First-principles data

## Fe3Zr2Si (P63/mmc)
HISS results
total magnetization per formula unit: 5.21 μB

## Sr2K3P (R-3m)
r²SCAN results
magnetic moment: 0.00 μB per formula unit

## PbAcAg2F8 (P-1)
r²SCAN results
magnetic moment: 1.00 μB per formula unit

## GaGd4SbS9 (Aea2)
r²SCAN+D3 results
remark: in its own antiferromagnetic order
total magnetic moment per formula unit: 0.00 μB

## ZnCo2Ti6 (Immm)
r²SCAN results
magnetic moment: 0.00 μB per formula unit

## SrCaCu2F8 (I422)
r²SCAN results
remark: another spin order may be lower
net magnetic moment: 2.00 μB per formula unit

## Ca2Nb3Co8Ni6 (R-3m)
GGA-PBE results
remark: another spin order may be lower
magnetic moment: 8.84 μB/formula unit

## CaBr2 (R-3m)
r²SCAN+rVV10 results
total spin moment per formula unit: 0.00 μB

## HfCs2O3 (Cmcm)
r²SCAN+rVV10 results
total spin moment: 0.00 μB/formula unit

## Mn3As2O8 (P-1)
HSE results
remark: not the ground state
total magnetic moment: 15.00 μB per formula unit

## SnCuSc (P63mc)
r²SCAN results
magnetic moment: 0.00 μB/formula unit

## Ra2SrCl6 (P-6)
r²SCAN+rVV10 results
net moment per formula unit: 0.00 μB

## BiU2N2 (I4/mmm)
GGA-PBEsol results
magnetic moment: 3.01 μB per formula unit

## Sr2MnO3(OH) (P21)
r²SCAN+U+rVV10 results
total spin moment per formula unit: 0.00 μB

## Mn2SiGe (P21)
DFT-LDA results
magnetic moment: 1.87 μB/formula unit

## L12 niobium trialuminide
r²SCAN+rVV10 results
net moment: 0.00 μB/formula unit

## Co2NiNb (P4/mmm)
AM05 results
net moment per formula unit: 0.59 μB

## BaNi2P4 (Immm)
r²SCAN results
total spin moment: 0.00 μB/formula unit

## BaB4S7 (Pmn21)
r²SCAN+rVV10 results
magnetic moment per formula unit: 0.00 μB

## rubidium orthovanadate (P213)
r²SCAN results
total spin moment: 0.00 μB per formula unit

## Ag2CoSe2 (Ibam)
r²SCAN results
magnetic moment: 0.00 μB per formula unit

## FeTe2O5Br (P21/c)
r²SCAN+D4 results
remark: in its own antiferromagnetic order
total spin moment per formula unit: 0.00 μB

## Al3Ni2Mn (P-3m1)
r²SCAN results
net moment per formula unit: 0.00 μB

## NiCo2Mn (P4/mmm)
DFT-LDA results
remark: another spin order may be lower
magnetic moment per formula unit: 3.26 μB

## Co3RuNbTa (R3m)
DFT-LDA results
remark: doubtful
magnetic moment: 0.01 μB per formula unit

## NbNiTe2 (Pmna)
r²SCAN+rVV10 results
net moment: 0.00 μB/formula unit

## Cu2InGaO4 (P-3m1)
HSE results
net moment: 0.00 μB/formula unit

## Zn2Co3Nb (P4/mmm)
r²SCAN results
remark: another spin order may be lower
net moment per formula unit: 3.99 μB

## potassium hexafluoroniobate(V) (Fm-3m)
GGA-PBE results
net magnetic moment: 0.00 μB/formula unit

## GaIn7Sc24S48 (R3)
r²SCANh results
total spin moment per formula unit: 0.00 μB

## Rh6NiCr3 (P21/m)
r²SCAN results
total magnetic moment: 0.00 μB per formula unit

## Ta8CdSr3O24 (Pm)
HSE results
net magnetic moment: 0.00 μB per formula unit